CrPt₉Ga₂ [P4/mmm]
functional: r²SCAN
ρ: 18.1 g/cm^3

CsLa₂CuSe₄ [Cmcm], P_{Se} (next to 1 Cu), 1 in 16
functional: r²SCAN+D3(BJ)-ATM
remark: doubtful: it includes the strain energy of another functional's geometry
substitution energy E_sub: 2.5 eV

Co₅Ga₃Sn₂ [Cmcm]
functional: r²SCAN
calculated SOC-corrected band gap: 0.00 eV

CoFeGe₂O₆ [C2/c]
functional: r²SCAN+U
vibrational Helmholtz free energy at 50 K: 71 meV per atom
vibrational Helmholtz free energy at 100 K: 70 meV per atom
vibrational Helmholtz free energy at 200 K: 61 meV per atom
vibrational Helmholtz free energy at 298 K: 46 meV per atom
vibrational Helmholtz free energy at 600 K: -36 meV per atom
vibrational Helmholtz free energy at 1000 K: -200 meV per atom

LiSeF₅ [Cc], V_{Li}
functional: HSE
remark: further charges may be stable
(0/-1) charge transition level above the VBM: 1.29 eV
(0/-1) charge transition level below the CBM: 5.87 eV

BaTaBiO₆ [P312]
functional: AM05
formation enthalpy: -2.1 eV per atom

FeNi₂Ga₃ [P4/mmm]
functional: r²SCAN
L* (CIELAB colour): 76
CIELAB red-green coordinate a*: 1
yellowness (b*): 3
colour coordinate C* (CIELAB): 3

K₃AgMn₂Br₉ [P3̄m1]
functional: r²SCAN+U+rVV10
worst-axis resistivity scaling figure of merit ρ_0 × λ: 96.1 ×10⁻¹⁶ Ω m²
degree of transport spin polarisation: 100 %

Mg2CrN3 [Cmc21], at 600 K
functional: r²SCAN
frequency below which phonons contribute 50% of κ_L in 100 nm grains: 134 cm^-1
frequency below which phonons contribute 90% of κ_L in 100 nm grains: 284 cm^-1

CoNiZnSn [F4̄3m]
functional: r²SCAN
imaginary part of the dielectric constant due to interband transitions at 0.5 eV: 5.9
imaginary part of the dielectric constant due to interband transitions at 0.75 eV: 7.4
imaginary part of the dielectric constant due to interband transitions at 1 eV: 8.8
imaginary part of the dielectric constant due to interband transitions at 1.25 eV: 9.7
imaginary part of the dielectric constant due to interband transitions at 1.5 eV: 11
imaginary part of the dielectric constant due to interband transitions at 2 eV: 13

CaBiBS4 [C2/m]
functional: r²SCAN+rVV10
band gap pressure coefficient: -168 meV/GPa
calculated volume deformation potential of the band gap a_V: 4.20 eV
calculated a_V (lowest direct gap): 4.20 eV
bulk modulus under hydrostatic loading: 25.0 GPa

Zr6ON [R32]
functional: r²SCAN
density of states at the Fermi level: 0.72 per eV per atom

Hf₃TiS₆Se₂ [Cm]
functional: rev-vdW-DF2
atomic volume: 22 Å³/atom

KPbTiCl₆ [Cc]
functional: r²SCAN+U+rVV10
ΔE_hull: 14 meV per atom
ρ: 3.63 g/cm^3
formation energy per atom including spin-orbit coupling: -1.776 eV per atom

CsSnF₅ [P4/mmm]
functional: r²SCAN + SOC
VB spin splitting: 0.00 meV
valence-band spin-splitting coefficient α: 0.00 eV Å
conduction-electron spin splitting: 0.00 meV
conduction-band spin-splitting coefficient α: 0.00 eV Å

C15H12O7 [P-1]
functional: r²SCAN+rVV10 shifted to the HSE06 gap
refractive index at 589 nm for light polarized at 35° to b: 1.57
principal index of refraction at λ = 589 nm with vibration direction 15° from c: 1.80
refractive index at 589 nm nearly parallel to a*: 1.95